At the EAM (force field) level, Ni3Pd in I4/mmm shows a cell volume of 192.3 Å³ and a number of formula units Z of 4.

At the r2SCAN meta-GGA level, SrCaO2 in I41/amd shows a unit cell volume of 249.9 Å³ and a number of formula units Z of 4.

According to vdW-DF-cx, GeBi2Sb2I2 in R-3m, rhombohedral has a unit cell volume (hexagonal axes, Z = 3) of 701.6 Å³.

According to r2SCAN meta-GGA, Rh2Cu2Zn3 in R-3m, rhombohedral has a unit-cell volume (hexagonal axes, 21 atoms) of 270.7 Å³.

At the r2SCAN meta-GGA level, Ba2SH2 in P-3m1, trigonal shows a volume of the conventional unit cell of 129.4 Å³ and a number of formula units Z of 1.

At the r2SCANh level, Ga8TaNb7O32 in Cm, monoclinic shows a volume of the unit cell of 1184 Å³, a number of formula units Z of 2 and a volume per atom of 12.33 Å³.

At the DFT (PBEsol) level, manganese monotelluride in P63/mmc, hexagonal shows a cell volume V (4 atoms) of 84.52 Å³.

At the DFT (PBEsol) level, MgZn2CdTe2Se2 in Pm, monoclinic shows a volume of the unit cell of 220.7 Å³, a number of formula units Z of 1 and a volume per atom of 27.59 Å³.

According to PET-OMat-S (machine-learned potential), Ru4PtCu3Al8 in Amm2, orthorhombic has a conventional cell volume (32 atoms) of 434.7 Å³ and a volume per atom of 13.58 Å³.

According to r2SCAN+rVV10, Al2(TeO3)3 in P63/m has a unit-cell volume of 388.9 Å³ and a number of atoms in the cell of 28.

According to DFT (PBEsol), Mg3ZnO4 in Cmmm has a volume of the unit cell of 151.0 Å³ and a number of formula units Z of 2.

At the DFT (PBEsol) level, tetragonal barium metatitanate in P4mm, tetragonal shows a conventional cell volume of 63.28 Å³ and a number of atoms in the cell of 5.

At the DFT (PBEsol) level, MgCoNiIn in F-43m, cubic shows a volume of the conventional unit cell of 223.5 Å³ and a number of atoms in the cell of 16.

At the r2SCAN+rVV10 level, Mg2TaN3 in Cc, monoclinic shows a conventional cell volume (24 atoms) of 247.7 Å³ and a volume per atom of 10.32 Å³.

At the SG4 level, Pb2Zn2S3Te in Amm2 shows a unit cell volume of 429.0 Å³ and a number of atoms in the cell of 16.

At the DFT (PBEsol) level, CsPt4 in P63/mmc, hexagonal shows a unit-cell volume (20 atoms) of 598.6 Å³ and a volume per atom of 29.93 Å³.

At the DFT (PBE) level, Mg8Pt3Ni3Si2 in R32, rhombohedral shows a conventional cell volume (hexagonal axes, 48 atoms) of 737.3 Å³.

According to DFT-LDA, Au3In in Pm-3m has a conventional cell volume (Z = 1) of 69.51 Å³.

According to SevenNet-0 (machine-learned potential), KNaSiF6 in P312 has a cell volume V (9 atoms) of 143.7 Å³ and a volume per atom of 15.96 Å³.

According to r2SCAN meta-GGA, Mg2PtIn in P4/mmm has a unit cell volume of 75.56 Å³ and a number of formula units Z of 1.

At the HSE06 hybrid DFT level, dizinc titanate in R-3, rhombohedral shows a unit cell volume (hexagonal axes) of 1751 Å³ and a number of atoms in the cell of 126.

At the DFT (PBEsol) level, Sc3PTe in P21/m, monoclinic shows a cell volume of 209.6 Å³ and a number of atoms in the cell of 10.

At the r2SCAN meta-GGA level, TaRuS4 in P21/c shows a unit-cell volume (Z = 2) of 202.4 Å³.

According to MACE-MPA-0 (machine-learned potential), Co2NiAg in R3m, rhombohedral has a volume of the unit cell (hexagonal axes) of 154.2 Å³ and a number of atoms in the cell of 12.